DFT results

DFT (r2SCAN) run on ScHf₃Ni₄ (Pm, monoclinic) finished: shear modulus = 40.7 GPa, tensile modulus = 112 GPa, Poisson ratio (ν) = 0.37, calculated density = 10.5 g/cm³, bulk modulus = 144 GPa, A^U = 0.83
r2SCAN+U run on CaBiFeO₅ (P2₁/c, monoclinic) finished: average QTAIM charge of Ca = 1.64 e, average QTAIM charge of Bi = 2.57 e, average QTAIM charge of Fe = 1.87 e, average QTAIM charge of O = -1.21 e
hybrid DFT (HSE06) run on Na3Ag2HP4O14 (P-1) finished: calculated Eg = 2.40 eV
r2SCAN+rVV10 with HSE06 band edges run on K₃Al₂As₃ (P2₁/m, monoclinic), Mg incorporated on the Al sublattice (remark: further charges may be stable) finished: zero-phonon line energy E_ZPL for capture of an electron by the defect with charge 0 = 1.65 eV, E_rel (e⁻ capture at q = 0) = 0.36 eV, mean phonon energy of the q → q − 1 electron-capture transition with q = 0 = 26 meV, lower bound to the Huang-Rhys S factor for electron capture at a centre in charge state 0 = 13.8, classical electron capture barrier for charge state 0 = 1.15 eV, peak emission energy Eem for electron capture at charge 0 (if radiative) = 1.29 eV
DFT (r2SCAN) run on ScZrCo (Cmc2₁, orthorhombic) finished: Sc 3d PDOS per atom integrated over occupied states = 1.8, centroid of the occupied Sc 3d PDOS (EF = 0) = -1.46 eV, Zr 4d PDOS per atom integrated over occupied states = 3.3, centroid of the occupied Zr 4d PDOS (EF = 0) = -1.87 eV, Co 3d PDOS per atom integrated over occupied states = 7.9, centroid of the occupied Co 3d PDOS (EF = 0) = -2.09 eV
hybrid DFT (HSE06) run on GaAs, complex of Te incorporated on the As sublattice and an As vacancy defect (remark: Te_As–v_As can rearrange into a lower defect; shallow levels aren't counted) finished: highest stable charge state = 2 e
DFT (r2SCAN) run on La₄Sn₂Sb (I-42d, tetragonal) finished: E_form = -1.06 eV atom⁻¹
r2SCAN+rVV10 run on Ia-3 Pr₂O₃(110) deposited on Pnma GdScO₃(100) finished: interfacial work of separation = 1.71 J m-2, minimum interfacial distance = 2.11 Å, interface dipole (ID) = -1.76 eV